Calculated properties

MnNi (P4/mmm) / BLYP / spin contribution to the Mn magnetic moment 3.14 μ_B / spin contribution to the Ni magnetic moment 0.00 μ_B [experiment: MnNi (CuAu (L1_0) type, P4/mmm): ordered moment = 4 μB (for Mn, 77 K, neutron diffraction)]